{"formula": "SrPtAl2Si", "sg": "Fmm2", "xc": "PBEsol", "volume of the conventional unit cell (20 atoms) [Å³]": 388.0, "volume per atom [Å³]": 19.40}
{"formula": "Zr4PdHg", "sg": "P4/mmm", "xc": "optB88-vdW", "unit-cell volume [Å³]": 127.5, "number of formula units Z": 1}
{"formula": "PbSnHf2O6", "sg": "P4/mmm, no. 123", "xc": "PBE", "conventional cell volume (10 atoms) [Å³]": 143.5}
{"formula": "AuCuGa2O4", "sg": "P-6m2, no. 187", "xc": "r2SCAN", "cell volume V [Å³]": 91.69, "number of atoms in the cell": 8, "volume per atom [Å³]": 11.46}